DFT results

At the PET-OMat-S (machine-learned potential) level, Al<sub>2</sub>PtRh (P4/mmm, No. 123) shows a lowest optical phonon at the zone centre (negative if imaginary) of 96.66 cm⁻¹.
At the PBEsol level, NaCl-type sodium bromide ((110) in-plane biaxial strain of -1%) shows a lowest optical phonon at the zone centre (negative if imaginary) of 136.2 cm⁻¹.
At the r2SCAN level, MoNZr (P3m1, No. 156) shows a lowest optical phonon at the zone centre (negative if imaginary) of 147.8 cm⁻¹.
According to PBEsol, CuAl5 (P4/mmm) has a lowest optical phonon at the zone centre (negative if imaginary) of 74.20 cm⁻¹.
At the PBEsol level, CMoTi (I4<sub>1</sub>md, No. 109) shows a lowest optical phonon at the zone centre (negative if imaginary) of 182.4 cm⁻¹, a resistivity from phonons at 300 K (in the basal plane) of 65.30 μΩ cm, a resistivity from phonons at 300 K (along c) of 100.9 μΩ cm, an electron-phonon coupling constant λ of 0.547 and an electrons' mean free path at 300 K of 2.167 nm.
At the PBE level, Al<sub>2</sub>CS (R3m, No. 160) ((0001) in-plane biaxial strain of -1%) shows a lowest optical phonon at the zone centre (negative if imaginary) of 145.8 cm⁻¹, a mean electronic relative permittivity of 7.009 and a long-wavelength refractive index (mean over directions) of 2.647.
According to PET-OMat-S (machine-learned potential), CsCl-type AgLi ((110) in-plane biaxial strain of +2%) has a lowest optical phonon at the zone centre (negative if imaginary) of 276.0 cm⁻¹.
At the PBEsol level, Ti3CdC (Pm-3m) shows a lowest optical phonon at the zone centre (negative if imaginary) of 161.2 cm⁻¹, an electron-phonon coupling constant λ of 0.281 and an electrons' mean free path at 300 K of 4.465 nm.
According to MACE-MPA-0 (machine-learned potential), HfN<sub>3</sub>Zr<sub>2</sub> (P-3m1, No. 164) has a lowest optical phonon at the zone centre (negative if imaginary) of 94.73 cm⁻¹.
At the PBEsol level, Al<sub>2</sub>TiW (P4/mmm, No. 123) shows a lowest optical phonon at the zone centre (negative if imaginary) of 113.2 cm⁻¹.
According to revPBE, CuCoAl2 (P4/mmm) has a lowest optical phonon at the zone centre (negative if imaginary) of 150.2 cm⁻¹.
At the CHGNet 0.3.0 (machine-learned potential) level, L12 PdCu3 (Pm-3m) (+1.6% biaxial strain in the (001) plane) shows a lowest optical phonon at the zone centre (negative if imaginary) of 103.5 cm⁻¹.
According to PET-OMAD-S (machine-learned potential), PtTe2 (P-3m1) has a lowest optical phonon at the zone centre (negative if imaginary) of 105.3 cm⁻¹.
According to PBEsol, AgCu<sub>2</sub>Ru (P3m1, No. 156) has a lowest optical phonon at the zone centre (negative if imaginary) of 64.48 cm⁻¹.
At the PBEsol level, gamma-TiAl (P4/mmm) (at 8 GPa) shows a lowest optical phonon at the zone centre (negative if imaginary) of 294.3 cm⁻¹, a resistivity from phonons at 300 K (in the basal plane) of 14.77 μΩ cm, a resistivity from phonons at 300 K (along c) of 27.31 μΩ cm, an electron-phonon coupling constant λ of 0.431 and an electrons' mean free path at 300 K of 5.532 nm. Experiment gives TiAl (phase not stated) at ambient pressure a resistivity of 48.5 μΩ cm (fused sample).
According to PBE, Au3CuSn4 (P-3m1) has a lowest optical phonon at the zone centre (negative if imaginary) of 38.22 cm⁻¹.
At the PBE level, F<sub>3</sub>LiNa<sub>2</sub> (P-3m1, No. 164) ((0001) in-plane biaxial strain of -2%) shows a lowest optical phonon at the zone centre (negative if imaginary) of 128.3 cm⁻¹.
At the PBEsol level, a freestanding sheet of molybdenum ditelluride shows a lowest optical phonon at the zone centre (negative if imaginary) of 118.3 cm⁻¹.
According to MACE-MPA-0 (machine-learned potential), Se<sub>3</sub>SnSr (P6<sub>3</sub>mc, No. 186) has a lowest optical phonon at the zone centre (negative if imaginary) of -68.72 cm⁻¹.
According to r2SCAN, AlIrNiTa (P4mm, No. 99) has a lowest optical phonon at the zone centre (negative if imaginary) of 126.8 cm⁻¹.
According to PBEsol, CdBi2O6 (P-31m) has a lowest optical phonon at the zone centre (negative if imaginary) of 57.10 cm⁻¹.
According to PBEsol, copper aluminum ditelluride (P3m1, No. 156) (P = 6 GPa) has a lowest optical phonon at the zone centre (negative if imaginary) of 18.46 cm⁻¹.
At the MACE-MPA-0 (machine-learned potential) level, GeNi<sub>3</sub>Si<sub>3</sub>W (Pm, No. 6) (remark: doubtful: it relaxed to a cell whose proportions differ from the given one's by over 8%) shows a lowest optical phonon at the zone centre (negative if imaginary) of 98.59 cm⁻¹.
At the PET-OMat-S (machine-learned potential) level, Ir<sub>2</sub>Pd (I4/mmm, No. 139) ((001) in-plane biaxial strain of +1.6%) shows a lowest optical phonon at the zone centre (negative if imaginary) of 119.6 cm⁻¹.